Simulation summary

We ran r2SCAN and r2SCAN+rVV10 on C₁₂H₁₄N₄ (space group #2) and found that its electronic part of the relative permittivity (ε_el) is 3.23, its phonon contribution to the static permittivity is 0.47, its index of refraction is 1.80, its linear birefringence is 0.447, its normal-incidence reflectance below the band gap is 0.081 and its electronic polarizability volume is 24.0 Å³ per formula unit.

We ran HSE06 on TbNi(SO4)(OH)3 (space group P212121) and found that its electronic part of the relative permittivity (ε_el) is 2.80, its index of refraction is 1.67, its linear birefringence is 0.031, its normal-incidence reflectance below the band gap is 0.063 and its electronic polarizability volume is 12.0 Å³ per formula unit.

When SrCuO2(O2) (space group P-1) is calculated with HSE06, the electronic part of the relative permittivity (ε_el) is 4.30, the index of refraction is 2.07, the linear birefringence is 0.611, the normal-incidence reflectance below the band gap is 0.122 and the electronic polarizability volume is 9.93 Å³ per formula unit.

We ran r2SCAN and r2SCAN+rVV10 on As₂Te₂S (space group #166) and found that its electronic part of the relative permittivity (ε_el) is 28.9, its phonon contribution to the static permittivity is 188, its index of refraction is 5.38, its linear birefringence is 2.009, its normal-incidence reflectance below the band gap is 0.471 and its electronic polarizability volume is 27.6 Å³ per formula unit.